Computed values

rhombohedral Ag2 Mg2 Pd3 (R-3m, rhombohedral) was studied in DFT-r2SCAN, where its E above hull equals 94 meV/atom, its cohesive energy (E_coh) equals 3.44 eV atom⁻¹, its total DOS at the Fermi energy equals 0.27 per eV per atom, its Sommerfeld constant without mass enhancement equals 4.55 mJ/(mol K²) and its mass per unit volume equals 8.14 g cm⁻³.

Within DFT-r2SCAN, rhombohedral Al4 Ir1 Ni2 Rh1 (R-3m, rhombohedral) is found to have an E above hull of 47 meV/atom, a cohesive energy (E_coh) of 5.37 eV atom⁻¹, a total DOS at the Fermi energy of 0.61 per eV per atom, a Sommerfeld constant without mass enhancement of 11.52 mJ/(mol K²), a mass per unit volume of 8.51 g cm⁻³ and a DFT+SOC formation energy of -0.837 eV atom⁻¹.